DFT results

TaSc₃N₄ in P6₃/mmc / r2SCAN, harmonic / high-to-low edge ratio of the lowest-lying vibrational band gap at the r2SCAN level (1 if no gap opens) 1 / r2SCAN-calculated energy of zero-point motion 73.8 meV/atom / r²SCAN-calculated S_vib at 298 K 120.0 J/(mol K)
Mo₂ScS₄Cl₃ in P312 / r2SCAN+rVV10, harmonic / high-to-low edge ratio of the lowest-lying vibrational band gap at the r2SCAN level (1 if no gap opens) 1.06 / r2SCAN-calculated energy of zero-point motion 47.1 meV/atom / r²SCAN-calculated S_vib at 298 K 255 J/(mol K)
GaCu₃S₄ in I4̄2m / r2SCAN, harmonic / high-to-low edge ratio of the lowest-lying vibrational band gap at the r2SCAN level (1 if no gap opens) 1.45 / r2SCAN-calculated energy of zero-point motion 39.6 meV/atom / r²SCAN-calculated S_vib at 298 K 235.2 J/(mol K)
SnAg₂TeS₂ in Cmc2₁ / r2SCAN+rVV10, harmonic / high-to-low edge ratio of the lowest-lying vibrational band gap at the r2SCAN level (1 if no gap opens) 1.23 / r2SCAN-calculated energy of zero-point motion 26.4 meV/atom / r²SCAN-calculated S_vib at 298 K 261.0 J/(mol K)